Calculated properties

PBEsol run on Co2Ti3Ge4 (space group C2/m) finished: volume of the conventional unit cell (18 atoms) = 258.2 Å³, volume per atom = 14.35 Å³
HSE06 run on RhNi2Mg3 (space group P4/mmm) finished: volume of the unit cell (Z = 1) = 84.46 Å³
rSCAN run on SnS2 (space group Pbcn) finished: cell volume = 268.2 Å³, number of atoms in the cell = 12
rVV10 run on Pb2SnBr6 (space group C2/m) finished: conventional cell volume (Z = 2) = 631.4 Å³